First-principles data

C16H26Cu2N4O12 in P-1; r2SCAN+rVV10; magnetic moment per formula unit 0.00 μB
VRhIr2 in Cmcm, orthorhombic; r2SCAN meta-GGA; total magnetic moment per formula unit 0.00 μ_B
Cs3CdBr5 in I4/mcm, tetragonal; r2SCAN+rVV10; total spin moment 0.00 μB per formula unit
LaNiGe2O7 in Cmme; r2SCAN meta-GGA (remark: another spin order may be lower); magnetic moment per formula unit 3.00 μB
YRe3O12 in P63/m; HSE06 hybrid DFT; magnetic moment 0.00 μB per formula unit
LaSnRuTiO6 in F-43m, cubic; AM05 (remark: another spin order may be lower); net moment per formula unit 0.70 μB
Sr3HgHf2Zr2O12 in R-3; r2SCAN meta-GGA; total magnetic moment per formula unit 0.00 μ_B
Y3CN in P3m1, trigonal; r2SCAN meta-GGA (remark: the magnetic order is undecided); net moment 0.3 μB/formula unit
CoPdAg2In in P3m1; HSE06 hybrid DFT (remark: another spin order may be lower); total magnetic moment 2.15 μB/formula unit
BaCa6O7 in Immm, orthorhombic; HSE06 hybrid DFT; net magnetic moment 0.00 μB/formula unit
Bi2RuAlO6 in I4/m, tetragonal; DFT (PBE) (remark: another spin order may be lower); magnetic moment 1.07 μB/formula unit
LiPdH in P4/mmm; r2SCAN meta-GGA; total spin moment per formula unit 0.00 μB
Fe4RhPd3 in C2/m, monoclinic; r2SCAN meta-GGA; total magnetic moment per formula unit 14.70 μ_B
Pd5PtCu2 in P4/nmm, tetragonal; r2SCAN meta-GGA; total spin moment per formula unit 1.54 μB
CsNaNiO2 in C2/m, monoclinic; r2SCAN meta-GGA; total spin moment 0.00 μB per formula unit
Na5LuW4O16 in P2/m, monoclinic; r2SCAN meta-GGA; magnetic moment 0.00 μB/formula unit
Mg2AsH in I-42d; r2SCAN meta-GGA; magnetic moment per formula unit 0.00 μB
LuHSe in P-6m2; r2SCAN meta-GGA; net magnetic moment 0.00 μB/formula unit
Li2CuPO4 in P3_221, trigonal; HSE06 hybrid DFT; net magnetic moment 0.00 μB/formula unit
LiY2MoO6 in P21/c; r2SCAN+U; total magnetic moment per formula unit 0.00 μ_B
YNiGaAl2 in Pnma, orthorhombic; DFT (PBE); magnetic moment 0.00 μB/formula unit
La2MgTiO6 in P21/c; r2SCAN meta-GGA; total spin moment per formula unit 0.00 μB
CuFe2Se4 in Fd-3m, cubic; HSE03 (remark: other calculations of this phase find no net moment); magnetic moment 1.87 μB per formula unit
NaBa16Cu15O24 in Cm; r2SCANh; net moment 0.00 μB/formula unit
HfMoO4 in P2_1/c, monoclinic; r2SCAN meta-GGA; total magnetic moment per formula unit 0.00 μB
EuMgF4 in Cmc2_1, orthorhombic; r2SCAN meta-GGA (remark: the magnetic order is undecided); net moment per formula unit 7.00 μB
MnTiI5 in P-1, triclinic; r2SCAN+U+rVV10 (remark: the magnetic order is undecided); magnetic moment 6.00 μB per formula unit
ErPd2Pb in Fm-3m, cubic; r2SCAN meta-GGA (remark: 4f moments left out); magnetic moment 0.00 μB per formula unit
Ba3CdGa in Cmcm, orthorhombic; r2SCAN+rVV10; magnetic moment per formula unit 0.00 μB
Ba2MnNiO6 in P4/mmm, tetragonal; DFT (PBE) (remark: another spin order may be lower); magnetic moment 4.06 μB per formula unit
Mn2FeGe3 in Cmmm, orthorhombic; r2SCAN meta-GGA; net magnetic moment 6.16 μB/formula unit
VCoAs in Pnma, orthorhombic; DFT (PBE); net moment per formula unit 0.00 μB